{"compound": "lithium vanadyl silicate", "space_group": "P4/nmm, no. 129", "method": "r2SCAN+U", "total moment μ_tot [μB per formula unit]": 0.00}
{"compound": "Mn3Ge", "space_group": "Pm-3m", "method": "BLYP", "remark": "other calculations of this phase find no net moment", "total moment μ_tot [μB per formula unit]": 5.29}
{"compound": "Co2ZnSn", "space_group": "Fm-3m, no. 225", "method": "PBEsol", "magnetic moment [μB per formula unit]": 0.34}
{"compound": "Al3B8", "space_group": "Fmmm", "method": "r2SCAN", "magnetic moment per formula unit [μB]": 0.00}
{"compound": "Sc7CrV8O32", "space_group": "C2, no. 5", "method": "r2SCAN", "remark": "the magnetic order is undecided", "net magnetic moment [μB/formula unit]": 3.00}
{"compound": "RbAgSn3", "space_group": "I4mm, no. 107", "method": "r2SCAN+rVV10", "total magnetic moment per formula unit [μB]": 0.00}
{"compound": "graţianite (Bi2MnS4)", "method": "r2SCAN+rVV10", "total magnetic moment [μB per formula unit]": 0.00}
{"compound": "SnTiH6", "space_group": "Fm-3m, no. 225", "method": "PBEsol", "remark": "another spin order may be lower", "total moment μ_tot [μB per formula unit]": 1.89}
{"compound": "Zr5NbFe3Zn3", "space_group": "Cmm2, no. 35", "method": "PBEsol", "remark": "another spin order may be lower", "net moment [μB/formula unit]": 1.66}
{"compound": "MgMo2O7", "space_group": "P42/m", "method": "PBE", "total magnetic moment [μB/formula unit]": 0.00}
{"compound": "Fe4O3F5", "space_group": "Cm, no. 8", "method": "r2SCAN+U", "net magnetic moment [μB/formula unit]": 1.00}
{"compound": "LaTe2", "space_group": "P4/nmm", "method": "r2SCAN+rVV10", "magnetic moment per formula unit [μB]": 0.00}
{"compound": "CaZnPt2O6", "space_group": "Cmmm", "method": "r2SCAN", "total magnetic moment [μB/formula unit]": 0.00}
{"compound": "RuIrSn6", "space_group": "I4122", "method": "r2SCAN", "total magnetic moment per formula unit [μB]": 0.00}
{"compound": "MnScThO5", "space_group": "P21/c", "method": "r2SCAN+U", "magnetic moment [μB/formula unit]": 0.00}
{"compound": "Na3TaNb2O6", "space_group": "P-6m2, no. 187", "method": "r2SCAN", "total magnetic moment [μB/formula unit]": 0.00}
{"compound": "NbFeAl", "space_group": "Cmcm, no. 63", "method": "r2SCAN", "total spin moment [μB per formula unit]": 0.00}
{"compound": "MgTi3O6", "space_group": "R-3", "method": "r2SCAN+U", "total moment μ_tot [μB per formula unit]": 0.00}
{"compound": "FePd4", "space_group": "I4/m, no. 87", "method": "OFR2", "total magnetic moment [μB per formula unit]": 4.49}
{"compound": "BaTl2", "space_group": "P63/mmc", "method": "optB86b-vdW", "magnetic moment per formula unit [μB]": 0.00}
{"compound": "Zr3Rh5", "space_group": "Cmcm, no. 63", "method": "r2SCAN", "total spin moment per formula unit [μB]": 0.00}
{"compound": "VHf2SeS5", "space_group": "Cm", "method": "PBEsol", "remark": "another spin order may be lower", "total magnetic moment [μB/formula unit]": 1.01}
{"compound": "Rb2ClF6", "space_group": "I4/mmm, no. 139", "method": "r2SCAN", "total spin moment per formula unit [μB]": 0.00}
{"compound": "BaFe2SnO6", "space_group": "R3, no. 146", "method": "PBE+U", "net moment per formula unit [μB]": 0.00}